Computed values

We ran r²SCAN on TiCrO3 [R-3] and found that its cell volume (hexagonal axes, 30 atoms) is 302.1 Å³.

When ScGdS3 [Pnma] is calculated with optB88-vdW, the unit-cell volume is 430.0 Å³ and the number of atoms in the cell is 20.

When ZrLuF7 [P-42_1m] is calculated with r²SCAN, the volume of the unit cell (Z = 2) is 271.3 Å³ and the volume per atom is 15.07 Å³.

We ran PET-OMat-S (machine-learned potential) on Ni2HfMg [P4/mmm] and found that its unit-cell volume (Z = 1) is 60.18 Å³ and its volume per atom is 15.05 Å³.

When Zr3LuTlS8 [R-3m] is calculated with r2SCAN+rVV10, the unit-cell volume (hexagonal axes, Z = 3) is 1090 Å³.

When FeIn3 [P42/mnm] is calculated with AM05, the unit cell volume (16 atoms) is 326.3 Å³.

We ran r2SCAN+rVV10 on Pt2Te3Se [P-3m1] and found that its unit cell volume is 289.1 Å³ and its number of formula units Z is 2.

We ran MACE-MPA-0 (machine-learned potential) on ordered NaTa0.5Nb0.5O3 [P4/mmm] and found that its cell volume (10 atoms) is 127.5 Å³.

We ran HSE06+D3(BJ) on SnPdS4 [C2/m] and found that its unit cell volume is 233.3 Å³ and its number of formula units Z is 2.

We ran PET-OMat-S (machine-learned potential) on NiPtCoAl [Pmmm] and found that its cell volume V (Z = 1) is 50.59 Å³.

When cubic AlSb is calculated with r²SCAN, the cell volume (Z = 4) is 236.5 Å³.

We ran r²SCAN on Ta2BeSiO8 [I-4m2] and found that its unit cell volume (24 atoms) is 235.7 Å³.

When MgV2Ni9 [P4/mmm] is calculated with r²SCAN, the conventional cell volume (Z = 1) is 133.2 Å³.

When lithium azide (LiN3) is calculated with GGA-PBE, the volume of the conventional unit cell is 91.28 Å³ and the number of formula units Z is 2.

When B2 RuTi is calculated with TPSS, the cell volume V (Z = 1) is 28.69 Å³.

We ran GFN1-xTB (tight binding) on CSi5N8 [I-4] and found that its conventional cell volume is 265.2 Å³ and its number of formula units Z is 2.

When ramsdellite TiO2 [Pnma] is calculated with GGA-PBEsol, the cell volume (Z = 4) is 135.4 Å³ and the volume per atom is 11.29 Å³.

We ran GGA-PBEsol on ordered In0.75Al0.25Sb [P4/mmm] and found that its cell volume V is 212.0 Å³ and its number of atoms in the cell is 8.

We ran MACE-MPA-0 (machine-learned potential) on TiVC2 [P-6m2] and found that its cell volume (Z = 1) is 37.87 Å³.

When Nb2CuSi2 [Immm] is calculated with MACE-MPA-0 (machine-learned potential), the volume of the conventional unit cell is 143.2 Å³, the number of formula units Z is 2 and the volume per atom is 14.32 Å³.

When Sr2S3 [P-1] is calculated with AM05, the cell volume is 128.3 Å³ and the number of formula units Z is 1.

When LaCuW2O8 [P-1] is calculated with r²SCAN, the unit-cell volume (Z = 1) is 167.2 Å³ and the volume per atom is 13.93 Å³.

We ran GGA-PBEsol on InB4N5 [Imm2] and found that its unit-cell volume is 145.9 Å³ and its number of formula units Z is 2.

When PbHgO3 [R3c] is calculated with r²SCAN, the cell volume (hexagonal axes) is 422.4 Å³, the number of formula units Z is 6 and the volume per atom is 14.08 Å³.